| compound | symmetry | system | method | remark | result |
|---|---|---|---|---|---|
| Ir4CoPtNi2 | P-4m2 | 2 + 2 superlattice | DFT (PBEsol) | - | calculated energy gap 0.0 eV |
| ordered MgSe0.5Te0.5 | I-42d | +1.5% biaxial strain in the (100) plane | r2SCAN meta-GGA | - | energy difference ΔE with respect to the unstrained lattice 1.689 meV/atom; average in-plane stress (tensile positive) 0.602 GPa |
| KLiMoO4·H2O | Pbca | - | r²SCAN shifted to the HSE06 gap | - | long-wavelength refractive index 1.73; electronic contribution to the dielectric constant 3.01; index of refraction at 589 nm 1.76; birefringence Δn at long wavelengths 0.038; birefringence (λ = 589 nm) 0.039; Abbe number Vd 36 |
| CrCoPt2 | I4/mmm | - | r2SCAN meta-GGA | - | 3d-projected local density of states at the Fermi level per eV per chromium atom 1.23; 3d-projected local density of states at the Fermi level per eV per cobalt atom 1.07; 5d-projected local density of states at the Fermi level per eV per platinum atom 0.42 |
| 4H-silicon carbide | - | defect pair of boron replacing carbon and scandium replacing silicon (B_C–Sc_Si) | HSE06 hybrid DFT | B_C–Sc_Si can rearrange into a lower defect; shallow levels aren't counted | min. stable charge state -2 e |
| Y2Mg2Cu15 | R-3m | - | r2SCAN meta-GGA | - | formation energy -0.1 eV per atom |
| (0001)-oriented scandium sesquisulfide surface | R-3 | outermost layer half a plane of Sc, subsurface 3 S | r2SCAN meta-GGA | - | Sc surface-atom displacement along the outward normal, referenced to the slab center -0.43 Å |
| (210)-oriented SrIrP surface | P213 | - | r2SCAN meta-GGA | - | work function Φ 3.3 eV |
| interface of AlGaP (Al content 87.5%) with AlGaP (Al content 56.25%) grown on AlP(001) | - | - | HSE06+SOC | - | CBO (Al0.5625Ga0.4375P relative to Al0.875Ga0.125P) 0.166 eV; VBO (Al0.875Ga0.125P relative to Al0.5625Ga0.4375P) -0.192 eV; calculated band gap Eg of Al0.875Ga0.125P 2.240 eV; calculated band gap Eg of Al0.5625Ga0.4375P 2.214 eV |
| neodymium oxychloride | P4/nmm | native chlorine interstitial (Cl_i), in the growth that favours it most | r²SCAN with HSE06 band edges | - | charge-state +1 formation energy (EF at the VB maximum) 2.65 eV; charge-state 0 formation energy (EF at the VB maximum) 4.46 eV; charge-state -1 formation energy (EF at the VB maximum) 5.83 eV |
| BiMn3(BO3)4 | C2 | - | r²SCAN+U | - | 2p orbital population per B atom (occupied states) 1.0; occupied B 2p band center relative to the valence band maximum -5.48 eV; 2p orbital population per O atom (occupied states) 5.0; occupied O 2p band center relative to the valence band maximum -3.89 eV |
| Hf5MnRu4 | P4/mmm | - | r2SCAN meta-GGA | - | bulk elastic modulus 199 GPa |